Computed values

Crystal	Method	Elastic constant C<sub>15</sub> [GPa]
dolomite calcium magnesium carbonate	r²SCAN	-13.9